With r2SCAN, we obtain for Ti6AuBi2 (space group P-62m) a hull distance of 98 meV per atom, a cohesive energy per atom of 4.23 eV/atom, a total DOS at the Fermi energy of 0.83 per eV per atom, a band-structure Sommerfeld coefficient γ_band of 17.55 mJ/(mol K²), a mass per unit volume of 8.63 g/cc and a heat of formation with spin-orbit effects included of -0.211 eV/atom.
Calculations on BaGeN (space group C2/m) with r2SCAN yield a hull distance of 77 meV per atom, a cohesive energy per atom of 4.20 eV/atom, a total DOS at the Fermi energy of 0.13 per eV per atom, a band-structure Sommerfeld coefficient γ_band of 0.93 mJ/(mol K²) and a mass per unit volume of 5.32 g/cc.
Calculations on Li4AgGe (space group Cmcm) with r2SCAN yield a hull distance of 31 meV per atom, a cohesive energy per atom of 2.45 eV/atom, a total DOS at the Fermi energy of 0.30 per eV per atom, a band-structure Sommerfeld coefficient γ_band of 4.26 mJ/(mol K²) and a mass per unit volume of 3.86 g/cc.
With r2SCAN, we obtain for Mg2RhAl3 (space group P6_3/mmc) a hull distance of 3 meV per atom, a cohesive energy per atom of 3.74 eV/atom, a total DOS at the Fermi energy of 0.39 per eV per atom, a band-structure Sommerfeld coefficient γ_band of 5.52 mJ/(mol K²) and a mass per unit volume of 3.86 g/cc.
Calculations on MnRh6Ga5 (space group Cmmm) with r2SCAN yield a hull distance of 0.0 meV per atom, a cohesive energy per atom of 4.91 eV/atom, a total DOS at the Fermi energy of 0.18 per eV per atom, a band-structure Sommerfeld coefficient γ_band of 5.0 mJ/(mol K²) and a mass per unit volume of 10.41 g/cc.
Calculations on Hf4AlGe (space group P4/mcc) with r2SCAN yield a hull distance of 23 meV per atom, a cohesive energy per atom of 6.00 eV/atom, a total DOS at the Fermi energy of 0.62 per eV per atom, a band-structure Sommerfeld coefficient γ_band of 8.76 mJ/(mol K²), a mass per unit volume of 11.43 g/cc and a heat of formation with spin-orbit effects included of -0.519 eV/atom.
With r2SCAN, we obtain for Zr4ON (space group I41md) a hull distance of 20 meV per atom, a cohesive energy per atom of 6.73 eV/atom, a total DOS at the Fermi energy of 0.40 per eV per atom, a band-structure Sommerfeld coefficient γ_band of 5.70 mJ/(mol K²) and a mass per unit volume of 6.81 g/cc.
Calculations on Lu2BiO2 (space group I4/mmm) with r2SCAN yield a hull distance of 0.0 meV per atom, a cohesive energy per atom of 6.19 eV/atom, a total DOS at the Fermi energy of 0.11 per eV per atom, a band-structure Sommerfeld coefficient γ_band of 1.25 mJ/(mol K²), a mass per unit volume of 10.33 g/cc and a heat of formation with spin-orbit effects included of -2.859 eV/atom.
Calculations on Y6Co2In (space group Immm) with r2SCAN yield a hull distance of 13 meV per atom, a cohesive energy per atom of 4.29 eV/atom, a total DOS at the Fermi energy of 0.67 per eV per atom, a band-structure Sommerfeld coefficient γ_band of 14.13 mJ/(mol K²) and a mass per unit volume of 5.47 g/cc.
Calculations on ScFeGa2 (space group Pnma) with r2SCAN yield a hull distance of 49 meV per atom, a cohesive energy per atom of 4.02 eV/atom, a total DOS at the Fermi energy of 0.42 per eV per atom, a band-structure Sommerfeld coefficient γ_band of 3.96 mJ/(mol K²) and a mass per unit volume of 6.19 g/cc.
With r2SCAN, we obtain for Ba5Cu2Ga (space group I4/mcm) a hull distance of 58 meV per atom, a cohesive energy per atom of 2.69 eV/atom, a total DOS at the Fermi energy of 0.81 per eV per atom, a band-structure Sommerfeld coefficient γ_band of 15.28 mJ/(mol K²) and a mass per unit volume of 4.79 g/cc.
Calculations on CoNbS2 (space group P2_1/c) with r2SCAN yield a hull distance of 152 meV per atom, a cohesive energy per atom of 5.12 eV/atom, a total DOS at the Fermi energy of 0.20 per eV per atom, a band-structure Sommerfeld coefficient γ_band of 1.92 mJ/(mol K²) and a mass per unit volume of 5.78 g/cc.
Calculations on Ba3IrIn3 (space group C2/m) with r2SCAN yield a hull distance of 72 meV per atom, a cohesive energy per atom of 3.40 eV/atom, a total DOS at the Fermi energy of 0.61 per eV per atom, a band-structure Sommerfeld coefficient γ_band of 10.01 mJ/(mol K²), a mass per unit volume of 6.52 g/cc and a heat of formation with spin-orbit effects included of -0.472 eV/atom.
With r2SCAN, we obtain for Rh2CoSn (space group I4/mmm) a hull distance of 15 meV per atom, a cohesive energy per atom of 4.98 eV/atom, a total DOS at the Fermi energy of 0.35 per eV per atom, a band-structure Sommerfeld coefficient γ_band of 3.28 mJ/(mol K²), a mass per unit volume of 10.83 g/cc and a heat of formation with spin-orbit effects included of -0.261 eV/atom.
Calculations on FeRuAlSi (space group F-43m) with r2SCAN yield a hull distance of 99 meV per atom, a cohesive energy per atom of 5.26 eV/atom, a total DOS at the Fermi energy of 0.59 per eV per atom, a band-structure Sommerfeld coefficient γ_band of 5.56 mJ/(mol K²) and a mass per unit volume of 7.46 g/cc.
Calculations on La3Mg5 (space group Im-3m) with r2SCAN yield a hull distance of 94 meV per atom, a cohesive energy per atom of 2.59 eV/atom, a total DOS at the Fermi energy of 0.83 per eV per atom, a band-structure Sommerfeld coefficient γ_band of 15.68 mJ/(mol K²) and a mass per unit volume of 3.72 g/cc.
With r2SCAN, we obtain for Pd6Ga2Al (space group P42/mnm) a hull distance of 44 meV per atom, a cohesive energy per atom of 4.43 eV/atom, a total DOS at the Fermi energy of 0.31 per eV per atom, a band-structure Sommerfeld coefficient γ_band of 6.57 mJ/(mol K²) and a mass per unit volume of 10.28 g/cc.
With r2SCAN, we obtain for Mg5Pd2In5 (space group C2/m) a hull distance of 58 meV per atom, a cohesive energy per atom of 2.69 eV/atom, a total DOS at the Fermi energy of 0.36 per eV per atom, a band-structure Sommerfeld coefficient γ_band of 10.2 mJ/(mol K²) and a mass per unit volume of 5.80 g/cc.
Calculations on Zr6PtSi2 (space group P-62m) with r2SCAN yield a hull distance of 78 meV per atom, a cohesive energy per atom of 6.21 eV/atom, a total DOS at the Fermi energy of 0.86 per eV per atom, a band-structure Sommerfeld coefficient γ_band of 18.27 mJ/(mol K²), a mass per unit volume of 7.35 g/cc and a heat of formation with spin-orbit effects included of -0.752 eV/atom.
With r2SCAN, we obtain for Ti5Al2 (space group C2/m) a hull distance of 39 meV per atom, a cohesive energy per atom of 4.65 eV/atom, a total DOS at the Fermi energy of 0.69 per eV per atom, a band-structure Sommerfeld coefficient γ_band of 11.34 mJ/(mol K²) and a mass per unit volume of 4.16 g/cc.
With r2SCAN, we obtain for Ca2PdSi3 (space group Fmmm) a hull distance of 13 meV per atom, a cohesive energy per atom of 4.43 eV/atom, a total DOS at the Fermi energy of 0.34 per eV per atom, a band-structure Sommerfeld coefficient γ_band of 4.74 mJ/(mol K²) and a mass per unit volume of 3.61 g/cc.
Calculations on Ti6Si2P (space group P-62m) with r2SCAN yield a hull distance of 0.0 meV per atom, a cohesive energy per atom of 5.43 eV/atom, a total DOS at the Fermi energy of 0.34 per eV per atom, a band-structure Sommerfeld coefficient γ_band of 7.20 mJ/(mol K²) and a mass per unit volume of 4.52 g/cc.
Calculations on Pt7Cu2 (space group P-31m) with r2SCAN yield a hull distance of 25 meV per atom, a cohesive energy per atom of 5.39 eV/atom, a total DOS at the Fermi energy of 0.91 per eV per atom, a band-structure Sommerfeld coefficient γ_band of 19.44 mJ/(mol K²), a mass per unit volume of 18.9 g/cc and a heat of formation with spin-orbit effects included of -0.095 eV/atom.
Calculations on BaSrHg2Pb2 (space group P3m1) with r2SCAN yield a hull distance of 0.0 meV per atom, a cohesive energy per atom of 2.35 eV/atom, a total DOS at the Fermi energy of 0.10 per eV per atom, a band-structure Sommerfeld coefficient γ_band of 1.38 mJ/(mol K²), a mass per unit volume of 8.93 g/cc and a heat of formation with spin-orbit effects included of -0.667 eV/atom.
Calculations on ScPu2Cl6 (space group C2/m) with r²SCAN+rVV10 yield a hull distance of 100 meV per atom, a cohesive energy per atom of 4.40 eV/atom, a total DOS at the Fermi energy of 0.53 per eV per atom, a band-structure Sommerfeld coefficient γ_band of 11.25 mJ/(mol K²), a mass per unit volume of 5.30 g/cc and a heat of formation with spin-orbit effects included of -2.191 eV/atom.
With r2SCAN, we obtain for Y4MgPd5 (space group P4/mmm) a hull distance of 36 meV per atom, a cohesive energy per atom of 4.71 eV/atom, a total DOS at the Fermi energy of 0.46 per eV per atom, a band-structure Sommerfeld coefficient γ_band of 10.7 mJ/(mol K²) and a mass per unit volume of 7.44 g/cc.
Calculations on YHfPt4Si2 (space group Amm2) with r2SCAN yield a hull distance of 29 meV per atom, a cohesive energy per atom of 6.47 eV/atom, a total DOS at the Fermi energy of 0.28 per eV per atom, a band-structure Sommerfeld coefficient γ_band of 5.20 mJ/(mol K²), a mass per unit volume of 13.85 g/cc and a heat of formation with spin-orbit effects included of -1.136 eV/atom.
With r2SCAN, we obtain for Y2Pd7Al12 (space group P-6) a hull distance of 31 meV per atom, a cohesive energy per atom of 4.62 eV/atom, a total DOS at the Fermi energy of 0.20 per eV per atom, a band-structure Sommerfeld coefficient γ_band of 10.1 mJ/(mol K²) and a mass per unit volume of 5.93 g/cc.
With r2SCAN, we obtain for BaLaGe2 (space group Cmcm) a hull distance of 1 meV per atom, a cohesive energy per atom of 4.26 eV/atom, a total DOS at the Fermi energy of 0.25 per eV per atom, a band-structure Sommerfeld coefficient γ_band of 2.32 mJ/(mol K²) and a mass per unit volume of 5.72 g/cc.
Calculations on SrCa4La (space group P4/mmm) with r2SCAN yield a hull distance of 44 meV per atom, a cohesive energy per atom of 2.30 eV/atom, a total DOS at the Fermi energy of 0.92 per eV per atom, a band-structure Sommerfeld coefficient γ_band of 13.08 mJ/(mol K²) and a mass per unit volume of 2.39 g/cc.
With r2SCAN, we obtain for La2Pt3ZnAl4 (space group P-4m2) a hull distance of 17 meV per atom, a cohesive energy per atom of 5.11 eV/atom, a total DOS at the Fermi energy of 0.70 per eV per atom, a band-structure Sommerfeld coefficient γ_band of 16.6 mJ/(mol K²), a mass per unit volume of 8.76 g/cc and a heat of formation with spin-orbit effects included of -1.025 eV/atom.
Calculations on CaPdP (space group Pmc21) with r2SCAN yield a hull distance of 0.0 meV per atom, a cohesive energy per atom of 4.32 eV/atom, a total DOS at the Fermi energy of 0.04 per eV per atom, a band-structure Sommerfeld coefficient γ_band of 0.24 mJ/(mol K²) and a mass per unit volume of 4.96 g/cc.